Calculated properties

Within DFT (r2SCAN), In<sub>4</sub>AlP<sub>5</sub> in I-4m2 is found to have a lowest optical-branch frequency at the BZ center (negative for an imaginary mode) of 57.21 cm^-1, a mean linear thermal expansivity at 300 K of 3.906 ×10⁻⁶ K⁻¹, a Grüneisen parameter at 300 K of 0.567, a constant-pressure heat capacity at 300 K of 222.3 J/(mol K) and a S at 298.15 K of 300.4 J/(mol K). Within DFT (PBEsol), Mn<sub>3</sub>Co in Pm-3m (remark: doubtful) is found to have a lowest optical-branch frequency at the BZ center (negative for an imaginary mode) of 139.8 cm^-1, a mean linear thermal expansivity at 300 K of 9.066 ×10⁻⁶ K⁻¹, a Grüneisen parameter at 300 K of 2.168, a constant-pressure heat capacity at 300 K of 96.88 J/(mol K) and a S at 298.15 K of 108.88 J/(mol K). MgRh<sub>2</sub>In in Fm-3m was studied in DFT (r2SCAN), where its lowest optical-branch frequency at the BZ center (negative for an imaginary mode) equals 169.1 cm^-1, its mean linear thermal expansivity at 300 K equals 10.07 ×10⁻⁶ K⁻¹, its Grüneisen parameter at 300 K equals 1.877, its constant-pressure heat capacity at 300 K equals 95.56 J/(mol K) and its S at 298.15 K equals 126.16 J/(mol K). cubic cesium cadmium trichloride (CsCdCl3) in Pm-3m was studied in DFT (PBEsol), where its lowest optical-branch frequency at the BZ center (negative for an imaginary mode) equals 47.70 cm^-1, its mean linear thermal expansivity at 300 K equals 22.01 ×10⁻⁶ K⁻¹, its Grüneisen parameter at 300 K equals 1.650, its constant-pressure heat capacity at 300 K equals 125.15 J/(mol K) and its S at 298.15 K equals 236.95 J/(mol K). CuHg<sub>2</sub>InTe<sub>4</sub> in I-42m was studied in DFT (r2SCAN), where its lowest optical-branch frequency at the BZ center (negative for an imaginary mode) equals 29.79 cm^-1, its mean linear thermal expansivity at 300 K equals 8.138 ×10⁻⁶ K⁻¹, its Grüneisen parameter at 300 K equals 0.877, its constant-pressure heat capacity at 300 K equals 196.24 J/(mol K) and its S at 298.15 K equals 389.36 J/(mol K). La<sub>2</sub>AsSe in P4/mmm was studied in PET-OMAD-S (machine-learned potential), where its lowest optical-branch frequency at the BZ center (negative for an imaginary mode) equals 53.68 cm^-1, its mean linear thermal expansivity at 300 K equals 8.365 ×10⁻⁶ K⁻¹, its in-plane (⊥ c) coefficient of linear thermal expansion at 300 K equals 8.615 ×10⁻⁶ K⁻¹, its linear thermal expansivity along c at 300 K equals 7.865 ×10⁻⁶ K⁻¹, its Grüneisen parameter at 300 K equals 1.284 and its constant-pressure heat capacity at 300 K equals 98.20 J/(mol K). Mo<sub>3</sub>Rh in Pm-3n was studied in DFT (r2SCAN), where its lowest optical-branch frequency at the BZ center (negative for an imaginary mode) equals 99.61 cm^-1, its mean linear thermal expansivity at 300 K equals 7.511 ×10⁻⁶ K⁻¹, its Grüneisen parameter at 300 K equals 2.362, its constant-pressure heat capacity at 300 K equals 99.60 J/(mol K) and its S at 298.15 K equals 141.52 J/(mol K). Within DFT (r2SCAN), MgZrIrAl in F-43m is found to have a lowest optical-branch frequency at the BZ center (negative for an imaginary mode) of 150.9 cm^-1, a mean linear thermal expansivity at 300 K of 9.042 ×10⁻⁶ K⁻¹, a Grüneisen parameter at 300 K of 1.817, a constant-pressure heat capacity at 300 K of 91.48 J/(mol K) and a S at 298.15 K of 113.32 J/(mol K). MoPt in Pmma was studied in DFT (r2SCAN), where its lowest optical-branch frequency at the BZ center (negative for an imaginary mode) equals 95.51 cm^-1, its mean linear thermal expansivity at 300 K equals 6.749 ×10⁻⁶ K⁻¹, its Grüneisen parameter at 300 K equals 2.284, its constant-pressure heat capacity at 300 K equals 48.78 J/(mol K) and its S at 298.15 K equals 66.16 J/(mol K). Within DFT (r2SCAN), rhombohedral barium metatitanate (BaTiO3) is found to have a lowest optical-branch frequency at the BZ center (negative for an imaginary mode) of 171.0 cm^-1, an in-plane (⊥ c) coefficient of linear thermal expansion at 300 K of 7.729 ×10⁻⁶ K⁻¹, a constant-pressure heat capacity at 300 K of 101.20 J/(mol K) and a S at 298.15 K of 104.90 J/(mol K). Experimentally, BaTiO3 (P4mm) has a heat capacity of 102.5 J/(mol K) (298 K) and a standard entropy of 107.9 J/(mol K) (298 K). Experimentally, BaTiO3 (tetragonal, P4mm) has a linear thermal expansion coefficient of 15.7 10⁻⁶/K (single crystal, in the basal plane, 293 K). Within DFT (PBEsol), SnGeSi<sub>2</sub>O<sub>8</sub> in Cmmm is found to have a lowest optical-branch frequency at the BZ center (negative for an imaginary mode) of 154.7 cm^-1, an ε<sub>∞</sub> (isotropic average) of 3.985, a mean linear thermal expansivity at 300 K of 4.792 ×10⁻⁶ K⁻¹, a Grüneisen parameter at 300 K of 1.195, a constant-pressure heat capacity at 300 K of 198.6 J/(mol K) and a S at 298.15 K of 150.5 J/(mol K). Sc<sub>5</sub>YN<sub>6</sub> in P2/m was studied in DFT (r2SCAN), where its lowest optical-branch frequency at the BZ center (negative for an imaginary mode) equals 160.6 cm^-1, its mean linear thermal expansivity at 300 K equals 7.956 ×10⁻⁶ K⁻¹, its Grüneisen parameter at 300 K equals 1.812, its constant-pressure heat capacity at 300 K equals 234.0 J/(mol K) and its S at 298.15 K equals 197.6 J/(mol K). Within PET-OMAD-S (machine-learned potential), NbRhAl<sub>2</sub> in P4/mmm is found to have a lowest optical-branch frequency at the BZ center (negative for an imaginary mode) of 139.2 cm^-1, a mean linear thermal expansivity at 300 K of 9.135 ×10⁻⁶ K⁻¹, a Grüneisen parameter at 300 K of 1.769, a constant-pressure heat capacity at 300 K of 90.84 J/(mol K) and a S at 298.15 K of 104.44 J/(mol K). Within DFT (PBEsol), pyrite-type ruthenium(IV) sulfide (RuS2) (pressurized to 3 GPa) is found to have a lowest optical-branch frequency at the BZ center (negative for an imaginary mode) of 182.0 cm^-1, a mean linear thermal expansivity at 300 K of 5.424 ×10⁻⁶ K⁻¹, a Grüneisen parameter at 300 K of 1.453, a constant-pressure heat capacity at 300 K of 61.62 J/(mol K) and a S at 298.15 K of 54.45 J/(mol K). When RuS2 (cubic, Pa-3) at ambient pressure is measured, the standard entropy is 48 J/(mol K) (298 K). When RuS2 (pyrite type, Pa-3) at ambient pressure is measured, the heat capacity is 62.2 J/(mol K) (298 K). InBiTe<sub>2</sub> in R3m was studied in DFT (PBEsol), where its lowest optical-branch frequency at the BZ center (negative for an imaginary mode) equals 48.83 cm^-1, its mean linear thermal expansivity at 300 K equals 18.62 ×10⁻⁶ K⁻¹, its in-plane (⊥ c) coefficient of linear thermal expansion at 300 K equals 16.00 ×10⁻⁶ K⁻¹, its linear thermal expansivity along c at 300 K equals 23.84 ×10⁻⁶ K⁻¹, its Grüneisen parameter at 300 K equals 1.467 and its constant-pressure heat capacity at 300 K equals 101.08 J/(mol K). Within DFT (r2SCAN), In<sub>2</sub>GaAlAs<sub>4</sub> in P-4m2 is found to have a lowest optical-branch frequency at the BZ center (negative for an imaginary mode) of 52.99 cm^-1, a mean linear thermal expansivity at 300 K of 5.616 ×10⁻⁶ K⁻¹, a Grüneisen parameter at 300 K of 0.729, a constant-pressure heat capacity at 300 K of 186.40 J/(mol K) and a S at 298.15 K of 270.56 J/(mol K). Within DFT (PBEsol), In<sub>2</sub>Al<sub>3</sub>As<sub>5</sub> in I-4m2 is found to have a lowest optical-branch frequency at the BZ center (negative for an imaginary mode) of 49.04 cm^-1, a mean linear thermal expansivity at 300 K of 3.491 ×10⁻⁶ K⁻¹, a Grüneisen parameter at 300 K of 0.449, a constant-pressure heat capacity at 300 K of 228.4 J/(mol K) and a S at 298.15 K of 330.0 J/(mol K). Sc<sub>2</sub>InYN<sub>4</sub> in R-3m was studied in PET-OMAD-S (machine-learned potential), where its lowest optical-branch frequency at the BZ center (negative for an imaginary mode) equals 101.2 cm^-1, its mean linear thermal expansivity at 300 K equals 10.33 ×10⁻⁶ K⁻¹, its in-plane (⊥ c) coefficient of linear thermal expansion at 300 K equals 10.60 ×10⁻⁶ K⁻¹, its linear thermal expansivity along c at 300 K equals 9.791 ×10⁻⁶ K⁻¹, its Grüneisen parameter at 300 K equals 2.024 and its constant-pressure heat capacity at 300 K equals 163.44 J/(mol K). Within PET-OMAD-S (machine-learned potential), Sr<sub>2</sub>FeH<sub>6</sub> in Fm-3m is found to have a lowest optical-branch frequency at the BZ center (negative for an imaginary mode) of 132.1 cm^-1, a mean linear thermal expansivity at 300 K of 11.44 ×10⁻⁶ K⁻¹, a Grüneisen parameter at 300 K of 0.902, a constant-pressure heat capacity at 300 K of 111.78 J/(mol K) and a S at 298.15 K of 124.38 J/(mol K). Within PET-OMAD-S (machine-learned potential), WMo<sub>2</sub> in Fmmm is found to have a lowest optical-branch frequency at the BZ center (negative for an imaginary mode) of 131.1 cm^-1, a mean linear thermal expansivity at 300 K of 5.274 ×10⁻⁶ K⁻¹, a Grüneisen parameter at 300 K of 1.710, a constant-pressure heat capacity at 300 K of 70.77 J/(mol K) and a S at 298.15 K of 91.11 J/(mol K). Within DFT (r2SCAN), PtPd3 in Cmmm is found to have a lowest optical-branch frequency at the BZ center (negative for an imaginary mode) of 101.6 cm^-1, a mean linear thermal expansivity at 300 K of 10.82 ×10⁻⁶ K⁻¹, a Grüneisen parameter at 300 K of 2.439, a constant-pressure heat capacity at 300 K of 103.00 J/(mol K) and a S at 298.15 K of 152.48 J/(mol K). Y<sub>6</sub>Al<sub>2</sub>O in Fm-3m was studied in DFT (r2SCAN), where its lowest optical-branch frequency at the BZ center (negative for an imaginary mode) equals 48.32 cm^-1, its mean linear thermal expansivity at 300 K equals 11.28 ×10⁻⁶ K⁻¹, its Grüneisen parameter at 300 K equals 1.347, its constant-pressure heat capacity at 300 K equals 220.41 J/(mol K) and its S at 298.15 K equals 323.55 J/(mol K). GaAlAs<sub>2</sub> in Pmm2 was studied in PET-OMAD-S (machine-learned potential), where its lowest optical-branch frequency at the BZ center (negative for an imaginary mode) equals 55.95 cm^-1, its mean linear thermal expansivity at 300 K equals 4.552 ×10⁻⁶ K⁻¹, its Grüneisen parameter at 300 K equals 0.540, its constant-pressure heat capacity at 300 K equals 91.20 J/(mol K) and its S at 298.15 K equals 125.56 J/(mol K). Sc2C in Fd-3m was studied in DFT (r2SCAN), where its lowest optical-branch frequency at the BZ center (negative for an imaginary mode) equals 182.0 cm^-1, its mean linear thermal expansivity at 300 K equals 7.093 ×10⁻⁶ K⁻¹, its Grüneisen parameter at 300 K equals 0.962, its constant-pressure heat capacity at 300 K equals 63.57 J/(mol K) and its S at 298.15 K equals 62.22 J/(mol K).